Computed values

Compound; Symmetry; Theory; Result
SrAlO(BO3); Pnma; r2SCAN; "unit-cell volume 308.8 Å³; number of atoms in the cell 28; volume per atom 11.03 Å³"
YIrCoSi2; I-4m2; r2SCAN; cell volume V (10 atoms) 155.0 Å³
Hf3Ta2Se9Te; P3m1; rVV10; unit cell volume (15 atoms) 376.0 Å³
Ge2STe; P21/m; HSE06; cell volume (8 atoms) 198.4 Å³
CrMoO6; Pm; LDA+U; "conventional cell volume (8 atoms) 90.76 Å³; volume per atom 11.35 Å³"
Na6BiAs; P4/mmm; MACE-MPA-0 (machine-learned potential); "volume of the conventional unit cell 204.6 Å³; number of atoms in the cell 8"
LiNi16IrO18; P-31m; r2SCAN+U; "cell volume 333.0 Å³; number of formula units Z 1"
PtSnBr4Cl2; P1; rev-vdW-DF2; volume of the unit cell (Z = 1) 234.7 Å³